Calculated properties

ordered Zr0.5Ti0.5Te2 (space group P2/m, #10), ε_[001] = -1%, uniaxial by PBEsol+DMFT -> electronic heat capacity coefficient γ 2.700 mJ/(mol K²)
NbSn2 (space group I4/mcm) by PBEsol+DMFT -> electronic heat capacity coefficient γ 5.160 mJ/(mol K²)
NbPtTa2 (space group Fm-3m, #225) by PBEsol+DMFT -> electronic heat capacity coefficient γ 9.420 mJ/(mol K²)
Au2Ti (space group I4/mmm, #139), biaxial ε∥ = -2.4%, (100) plane by PBEsol+DMFT -> electronic heat capacity coefficient γ 8.646 mJ/(mol K²)
WMoSi2C4 (space group P3m1) by PBEsol+DMFT -> electronic heat capacity coefficient γ 9.896 mJ/(mol K²)
MoS2Se2Sn (space group Pm, #6), under an applied pressure of 4 GPa by PBEsol+DMFT -> electronic heat capacity coefficient γ 4.584 mJ/(mol K²)
CuHf3Ru2 (space group P4/mmm, #123) by PBEsol+DMFT -> electronic heat capacity coefficient γ 6.708 mJ/(mol K²)
MoTa2W4 (space group R-3m, #166) by PBEsol+DMFT -> electronic heat capacity coefficient γ 6.678 mJ/(mol K²)
MgNi2Si2Y (10-10) (space group P-3m1, #164), film thickness 7.0 Å by PBEsol+DMFT -> electronic heat capacity coefficient γ 8.400 mJ/(mol K²)
C2Co4IrRuSc2 (space group I4/mmm, #139) by PBEsol+DMFT -> electronic heat capacity coefficient γ 32.60 mJ/(mol K²)
IrNi3Pt4 (space group I4/mmm, #139) by PBEsol+DMFT -> electronic heat capacity coefficient γ 45.344 mJ/(mol K²)
AlNi4SbZr2 (space group C2/m, #12) by PBEsol+DMFT -> electronic heat capacity coefficient γ 12.544 mJ/(mol K²)
Co6Ge4Ir (space group P3m1, #156) by PBEsol+DMFT -> electronic heat capacity coefficient γ 50.27 mJ/(mol K²)
NiPPd (space group P-62m, #189) by PBEsol+DMFT -> electronic heat capacity coefficient γ 5.007 mJ/(mol K²)
Ti6Zn7 (space group R-3m, #166) by PBEsol+DMFT -> electronic heat capacity coefficient γ 46.60 mJ/(mol K²)
Mo5Nb (space group P-3m1, #164) by PBEsol+DMFT -> electronic heat capacity coefficient γ 8.592 mJ/(mol K²)
Ni2Sn3, film with its surfaces parallel to the (0001) planes, ~12 Å thick, outermost Sn replaced by Ge by PBEsol+DMFT -> electronic heat capacity coefficient γ 7.215 mJ/(mol K²)
L12 Fe3Pt (space group Pm-3m) by PBEsol+DMFT -> electronic heat capacity coefficient γ 79.04 mJ/(mol K²)
HfNbO6W (space group P1, #1) by PBEsol+DMFT -> electronic heat capacity coefficient γ 12.978 mJ/(mol K²)
Co2Ga2Sc (space group I4/mmm, #139) by PBEsol+DMFT -> electronic heat capacity coefficient γ 8.335 mJ/(mol K²)
CuNb2S6 (space group P-1) by PBEsol+DMFT -> electronic heat capacity coefficient γ 6.930 mJ/(mol K²)
Ti4Nb4Ir (space group I4/mmm), (100) surface, 9.6 Å film by PBEsol+DMFT -> electronic heat capacity coefficient γ 31.221 mJ/(mol K²)
TiMn2Fe5 (space group I4/mmm) by PBEsol+DMFT -> electronic heat capacity coefficient γ 64.680 mJ/(mol K²)
Ni4Pd, film with its surfaces parallel to the (110) planes, ~8 Å thick ({210} of the parent cubic lattice) by PBEsol+DMFT -> electronic heat capacity coefficient γ 121.70 mJ/(mol K²)
Al4FeNi2 (space group I4/mmm, #139) by PBEsol+DMFT -> electronic heat capacity coefficient γ 20.195 mJ/(mol K²)
cubic perovskite BaMoO3 (space group Pm-3m), -1% uniaxial strain along [111] by PBEsol+DMFT -> electronic heat capacity coefficient γ 8.115 mJ/(mol K²)
B2 CoGa (space group Pm-3m, #221), under an applied pressure of 3 GPa by PBEsol+DMFT -> electronic heat capacity coefficient γ 3.596 mJ/(mol K²)
Co3Ni4RuSi4 (space group Cc, #9) by PBEsol+DMFT -> electronic heat capacity coefficient γ 38.02 mJ/(mol K²)
TiW4 (space group R-3m, #166) by PBEsol+DMFT -> electronic heat capacity coefficient γ 5.035 mJ/(mol K²)
Co2Y3Zn (110) (space group P4/mmm, #123), film thickness 9.4 Å by PBEsol+DMFT -> electronic heat capacity coefficient γ 12.924 mJ/(mol K²)
InN2STi4 (space group P-6m2, #187), biaxial ε∥ = +1.2%, (11-20) plane by PBEsol+DMFT -> electronic heat capacity coefficient γ 12.008 mJ/(mol K²)
nickel(II) telluride (NiTe) (space group R-3m, #166), ε_[1-100] = +2%, uniaxial by PBEsol+DMFT -> electronic heat capacity coefficient γ 3.996 mJ/(mol K²)